Computed values

| Compound | Symmetry | Case | Functional | Remark | Result |
|---|---|---|---|---|---|
| ZnMn$_2$Se$_4$ | Fd$\bar{3}$m | (110) slab, top layer Se, then Mn and, on the other side, top layer ZnMnSe$_2$, then Se | DFT (r2SCAN) | - | mean surface energy 0.53 J/m²; mean tensile surface stress averaged over directions 0.2 N/m |
| InAsSe | C2/m | - | r2SCAN+rVV10 | - | net moment 0.00 μB/atom |
| Ti$_2$NbC$_3$ | Pnma | - | DFT (r2SCAN) | metallic, and in good metals electrons carry most of the heat | bulk over shear modulus 1.34; longitudinal sound speed 9.76 km/s; transverse sound speed 5.97 km/s; mean sound speed 6.59 km/s; Debye temperature 895 K; minimum lattice thermal conductivity 2.5 W/(m K) |
| a-In$_{0.61}$Mg$_{0.2}$Zn$_{0.19}$O$_{1.305}$ | - | - | r2SCAN+rVV10 | a learned potential made the glass; this method failed its lab check; its conductivities tend to be low | Allen-Feldman thermal conductivity at 300 K 0.763 W/(m K); thermal diffusivity at 300 K 0.301 mm²/s |
| YSbSe3 | P21/m | - | r2SCAN+rVV10 | - | shear modulus 16 GPa; Young's modulus 41 GPa |
| BeSiB$_2$N$_4$ | I$\bar{4}$ | fluorine interstitial (F$_{i}$) | the study of a defect (r2SCAN, against HSE06's band edges) | - | defect's formation energy in mid-gap, under the growth that favours it 8.56 eV; mid-gap cost of interstitial F from its element 4.27 eV |
| Cd$_6$SnS$_3$Se$_4$ | Cm | +2% biaxial strain in the (001) plane | r2SCAN-L | - | calculated band gap 0.00 eV |
| Co$_2$ZnSi | Cmmm | - | hybrid DFT (HSE06) | - | calculated band gap 0.00 eV |